DFT results

According to r2SCAN+SOC, BaPbC4N4S4 (space group C2) has a cell volume V of 571.1 Å³ and a number of formula units Z of 2. According to r2SCAN meta-GGA, L12 Pt3Y has a cell volume V (Z = 1) of 68.86 Å³. At the rev-vdW-DF2 level, BrCl5Lu2O (space group Cm, No. 8) shows a cell volume V (18 atoms) of 482.0 Å³ and a volume per atom of 26.78 Å³. According to r2SCAN meta-GGA, B4ScTa (space group Pbam, No. 55) has a cell volume V of 245.3 Å³ and a number of atoms in the cell of 24. According to r2SCAN+rVV10, K3SnBi2 (space group Cmcm) has a cell volume V (Z = 4) of 785.5 Å³. According to DFT (PBEsol), Fe3Sc2Si (space group P63/mmc, No. 194) has a cell volume V of 162.3 Å³ and a number of formula units Z of 2. At the OFR2 level, MgGeP2 (space group I-42d) shows a cell volume V (16 atoms) of 348.9 Å³ and a volume per atom of 21.80 Å³. At the r2SCAN meta-GGA level, MgO6PuRh (space group P-31c, No. 163) shows a cell volume V of 208.8 Å³ and a number of atoms in the cell of 18. At the DFT (PBEsol) level, NO2Zr6 (space group Pnnm, No. 58) shows a cell volume V (18 atoms) of 280.5 Å³ and a volume per atom of 15.58 Å³. At the MS0 level, Ag4Rh (space group I4/m, No. 87) shows a cell volume V of 161.7 Å³ and a number of atoms in the cell of 10. According to r2SCAN meta-GGA, Mo2SiTi (space group P42/mmc, No. 131) has a cell volume V (8 atoms) of 117.4 Å³ and a volume per atom of 14.67 Å³. According to BEEF-vdW, Ca3MgCuAg (space group I4/mmm) has a cell volume V (Z = 4) of 656.0 Å³. At the r2SCAN+rVV10 level, HgPbTe2 (space group P3m1, No. 156) shows a cell volume V of 160.5 Å³, a number of formula units Z of 1 and a volume per atom of 40.13 Å³. At the r2SCANh level, AsO48Sr24W7 (space group P-1, No. 2) shows a cell volume V (80 atoms) of 1127 Å³. According to PET-OMat-S (machine-learned potential), CuSiSn2Sr (space group I4mm, No. 107) has a cell volume V (Z = 2) of 236.1 Å³. According to B1WC, AuGaSe2 (space group R-3m, No. 166) has a cell volume V (hexagonal axes, 12 atoms) of 276.2 Å³. According to r2SCAN meta-GGA, americium disulfide (AmS2) (space group P21/m, No. 11) (remark: not the ground state) has a cell volume V (6 atoms) of 124.3 Å³ and a volume per atom of 20.72 Å³. At the r2SCAN+rVV10 level, BaBr6Hg2 (space group C2/c, No. 15) shows a cell volume V (Z = 4) of 1225 Å³ and a volume per atom of 34.02 Å³. At the r2SCAN meta-GGA level, CaMnSe2 (space group R-3m, No. 166) shows a cell volume V (hexagonal axes, 12 atoms) of 276.5 Å³. According to DFT (PBEsol), AuYZn4 (space group F-43m, No. 216) has a cell volume V (Z = 4) of 398.1 Å³. According to r2SCAN meta-GGA, NaO8Tl3W2 (space group P-3m1, No. 164) has a cell volume V (14 atoms) of 251.2 Å³. At the MACE-MPA-0 (machine-learned potential) level, AlBi2GaO6 (space group R3, No. 146) shows a cell volume V (hexagonal axes, 30 atoms) of 363.1 Å³. According to r2SCAN meta-GGA, Na3PtIn (space group P-6m2) has a cell volume V of 126.5 Å³ and a number of formula units Z of 1. At the LAK level, AlLi3P2 (space group Ibam, No. 72) shows a cell volume V of 400.3 Å³ and a number of atoms in the cell of 24.